First-principles data

According to r²SCAN+rVV10, BaSrZnS3 [Pnma] has a C$_{V}$ at 50 K of 45.0 J/(mol K), a C$_{V}$ at 100 K of 94.8 J/(mol K), a C$_{V}$ at 200 K of 130.2 J/(mol K), a C$_{V}$ at 298 K of 140.4 J/(mol K), a C$_{V}$ at 600 K of 147.0 J/(mol K) and a C$_{V}$ at 1000 K of 148.8 J/(mol K).
According to r2SCAN, holmium orthovanadate (HoVO$_{4}$) [I4$_{1}$/a, no. 88] has a C$_{V}$ at 50 K of 16.2 J/(mol K), a C$_{V}$ at 100 K of 46.8 J/(mol K), a C$_{V}$ at 200 K of 88.2 J/(mol K), a C$_{V}$ at 298 K of 110.4 J/(mol K), a C$_{V}$ at 600 K of 136.2 J/(mol K) and a C$_{V}$ at 1000 K of 144.6 J/(mol K).
At the r²SCAN+U level, YVF$_{5}$ [C2/c, no. 15] shows a C$_{V}$ at 50 K of 31.5 J/(mol K), a C$_{V}$ at 100 K of 77.0 J/(mol K), a C$_{V}$ at 200 K of 128.1 J/(mol K), a C$_{V}$ at 298 K of 149.1 J/(mol K), a C$_{V}$ at 600 K of 167.3 J/(mol K) and a C$_{V}$ at 1000 K of 172.2 J/(mol K).
According to r2SCAN, AgScSe$_{2}$ [P-3m1, no. 164] has a C$_{V}$ at 50 K of 42.0 J/(mol K), a C$_{V}$ at 100 K of 73.6 J/(mol K), a C$_{V}$ at 200 K of 91.6 J/(mol K), a C$_{V}$ at 298 K of 96.0 J/(mol K), a C$_{V}$ at 600 K of 98.8 J/(mol K) and a C$_{V}$ at 1000 K of 99.6 J/(mol K).
At the r2SCAN level, Na$_{2}$PtSe$_{2}$ [Cmc2$_{1}$, no. 36] shows a C$_{V}$ at 50 K of 46.0 J/(mol K), a C$_{V}$ at 100 K of 89.0 J/(mol K), a C$_{V}$ at 200 K of 113.5 J/(mol K), a C$_{V}$ at 298 K of 119.5 J/(mol K), a C$_{V}$ at 600 K of 123.5 J/(mol K) and a C$_{V}$ at 1000 K of 124.0 J/(mol K).
At the r2SCAN level, x-dicalcium silicate (Ca2SiO4) [P2$_{1}$/c, no. 14] shows a C$_{V}$ at 50 K of 18.2 J/(mol K), a C$_{V}$ at 100 K of 52.5 J/(mol K), a C$_{V}$ at 200 K of 99.4 J/(mol K), a C$_{V}$ at 298 K of 125.3 J/(mol K), a C$_{V}$ at 600 K of 157.5 J/(mol K) and a C$_{V}$ at 1000 K of 168.0 J/(mol K). In the lab, Ca2SiO4 (phase not stated) shows a heat capacity of 30.69 cal/(mol K) (298 K).
At the r2SCAN level, Sr$_{3}$CaO$_{4}$ [Pm-3m, no. 221] shows a C$_{V}$ at 50 K of 36.0 J/(mol K), a C$_{V}$ at 100 K of 96.0 J/(mol K), a C$_{V}$ at 200 K of 156.0 J/(mol K), a C$_{V}$ at 298 K of 177.6 J/(mol K), a C$_{V}$ at 600 K of 193.6 J/(mol K) and a C$_{V}$ at 1000 K of 197.6 J/(mol K).
At the r2SCAN level, MgIrTaO6 [P42nm] shows a C$_{V}$ at 50 K of 20.7 J/(mol K), a C$_{V}$ at 100 K of 60.3 J/(mol K), a C$_{V}$ at 200 K of 127.8 J/(mol K), a C$_{V}$ at 298 K of 165.6 J/(mol K), a C$_{V}$ at 600 K of 206.1 J/(mol K) and a C$_{V}$ at 1000 K of 217.8 J/(mol K).
At the r2SCAN level, Co$_{5}$B$_{16}$ [Pmma, no. 51] shows a C$_{V}$ at 50 K of 13 J/(mol K), a C$_{V}$ at 100 K of 71 J/(mol K), a C$_{V}$ at 200 K of 206 J/(mol K), a C$_{V}$ at 298 K of 309 J/(mol K), a C$_{V}$ at 600 K of 447 J/(mol K) and a C$_{V}$ at 1000 K of 494 J/(mol K).
According to r2SCAN, SrNi$_{2}$P$_{2}$ [I4/mmm, no. 139] has a C$_{V}$ at 50 K of 32.0 J/(mol K), a C$_{V}$ at 100 K of 69.5 J/(mol K), a C$_{V}$ at 200 K of 103.0 J/(mol K), a C$_{V}$ at 298 K of 114.0 J/(mol K), a C$_{V}$ at 600 K of 122.0 J/(mol K) and a C$_{V}$ at 1000 K of 123.5 J/(mol K).
According to r2SCAN, W$_{2}$CoB$_{2}$ [Immm, no. 71] has a C$_{V}$ at 50 K of 13.5 J/(mol K), a C$_{V}$ at 100 K of 43.5 J/(mol K), a C$_{V}$ at 200 K of 78.5 J/(mol K), a C$_{V}$ at 298 K of 97.0 J/(mol K), a C$_{V}$ at 600 K of 116.0 J/(mol K) and a C$_{V}$ at 1000 K of 121.5 J/(mol K).
At the r²SCAN+rVV10 level, AsSeS [P21] shows a C$_{V}$ at 50 K of 27.9 J/(mol K), a C$_{V}$ at 100 K of 46.5 J/(mol K), a C$_{V}$ at 200 K of 63.6 J/(mol K), a C$_{V}$ at 298 K of 69.3 J/(mol K), a C$_{V}$ at 600 K of 73.5 J/(mol K) and a C$_{V}$ at 1000 K of 74.4 J/(mol K).
According to r²SCAN+rVV10, Ba$_{3}$Sc$_{2}$S$_{6}$ [I4/mmm, no. 139] has a C$_{V}$ at 50 K of 91 J/(mol K), a C$_{V}$ at 100 K of 170 J/(mol K), a C$_{V}$ at 200 K of 234 J/(mol K), a C$_{V}$ at 298 K of 254 J/(mol K), a C$_{V}$ at 600 K of 268 J/(mol K) and a C$_{V}$ at 1000 K of 273 J/(mol K).
According to r²SCAN+rVV10, TlCl [Cmcm] has a C$_{V}$ at 50 K of 32.8 J/(mol K), a C$_{V}$ at 100 K of 44.0 J/(mol K), a C$_{V}$ at 200 K of 48.2 J/(mol K), a C$_{V}$ at 298 K of 49.2 J/(mol K), a C$_{V}$ at 600 K of 49.6 J/(mol K) and a C$_{V}$ at 1000 K of 49.8 J/(mol K). When TlCl (Pm-3m) is measured, the heat capacity is 50.9 J/(mol K) (298 K).
According to r²SCAN+U, Sr$_{3}$ZnCoO$_{6}$ [C2/c, no. 15] has a C$_{V}$ at 50 K of 36 J/(mol K), a C$_{V}$ at 100 K of 103 J/(mol K), a C$_{V}$ at 200 K of 187 J/(mol K), a C$_{V}$ at 298 K of 226 J/(mol K), a C$_{V}$ at 600 K of 261 J/(mol K) and a C$_{V}$ at 1000 K of 270 J/(mol K).
At the r2SCAN level, Mg$_{2}$RhIrO$_{8}$ [Cmmm, no. 65] shows a C$_{V}$ at 50 K of 20 J/(mol K), a C$_{V}$ at 100 K of 71 J/(mol K), a C$_{V}$ at 200 K of 163 J/(mol K), a C$_{V}$ at 298 K of 216 J/(mol K), a C$_{V}$ at 600 K of 274 J/(mol K) and a C$_{V}$ at 1000 K of 289 J/(mol K).
At the r²SCAN+rVV10 level, monoclinic C6H6LiNO4 [P21/c] shows a C$_{V}$ at 50 K of 36 J/(mol K), a C$_{V}$ at 100 K of 77 J/(mol K), a C$_{V}$ at 200 K of 137 J/(mol K), a C$_{V}$ at 298 K of 191 J/(mol K), a C$_{V}$ at 600 K of 297 J/(mol K) and a C$_{V}$ at 1000 K of 362 J/(mol K).
According to r2SCAN, MgMnVS$_{4}$ [Imm2, no. 44] has a C$_{V}$ at 50 K of 28.0 J/(mol K), a C$_{V}$ at 100 K of 83.3 J/(mol K), a C$_{V}$ at 200 K of 138.6 J/(mol K), a C$_{V}$ at 298 K of 156.8 J/(mol K), a C$_{V}$ at 600 K of 170.1 J/(mol K) and a C$_{V}$ at 1000 K of 172.9 J/(mol K).
At the r2SCAN level, LiErS$_{2}$ [R-3m, no. 166] shows a C$_{V}$ at 50 K of 21.6 J/(mol K), a C$_{V}$ at 100 K of 55.2 J/(mol K), a C$_{V}$ at 200 K of 84.0 J/(mol K), a C$_{V}$ at 298 K of 92.0 J/(mol K), a C$_{V}$ at 600 K of 97.6 J/(mol K) and a C$_{V}$ at 1000 K of 99.2 J/(mol K).
According to r²SCAN+U, SrNi$_{2}$V$_{2}$O$_{8}$ [I4$_{1}$cd, no. 110] has a C$_{V}$ at 50 K of 36 J/(mol K), a C$_{V}$ at 100 K of 105 J/(mol K), a C$_{V}$ at 200 K of 196 J/(mol K), a C$_{V}$ at 298 K of 243 J/(mol K), a C$_{V}$ at 600 K of 296 J/(mol K) and a C$_{V}$ at 1000 K of 313 J/(mol K).
According to r²SCAN+rVV10, trigonal cesium antimony chloride (Cs3Sb2Cl9) [P-3m1, no. 164] has a C$_{V}$ at 50 K of 195 J/(mol K), a C$_{V}$ at 100 K of 277 J/(mol K), a C$_{V}$ at 200 K of 325 J/(mol K), a C$_{V}$ at 298 K of 337 J/(mol K), a C$_{V}$ at 600 K of 346 J/(mol K) and a C$_{V}$ at 1000 K of 349 J/(mol K).
According to r2SCAN, tin tetraborate (SnB$_{4}$O$_{7}$) [Pmn2$_{1}$, no. 31] has a C$_{V}$ at 50 K of 17 J/(mol K), a C$_{V}$ at 100 K of 44 J/(mol K), a C$_{V}$ at 200 K of 103 J/(mol K), a C$_{V}$ at 298 K of 155 J/(mol K), a C$_{V}$ at 600 K of 241 J/(mol K) and a C$_{V}$ at 1000 K of 275 J/(mol K).
At the r²SCAN+U level, ScTi2O5 [Cc] shows a C$_{V}$ at 50 K of 11.2 J/(mol K), a C$_{V}$ at 100 K of 47.2 J/(mol K), a C$_{V}$ at 200 K of 114.4 J/(mol K), a C$_{V}$ at 298 K of 150.4 J/(mol K), a C$_{V}$ at 600 K of 184.8 J/(mol K) and a C$_{V}$ at 1000 K of 193.6 J/(mol K).
According to r2SCAN, CuMgCr$_{4}$Se$_{8}$ [F-43m, no. 216] has a C$_{V}$ at 50 K of 91 J/(mol K), a C$_{V}$ at 100 K of 213 J/(mol K), a C$_{V}$ at 200 K of 302 J/(mol K), a C$_{V}$ at 298 K of 326 J/(mol K), a C$_{V}$ at 600 K of 343 J/(mol K) and a C$_{V}$ at 1000 K of 347 J/(mol K).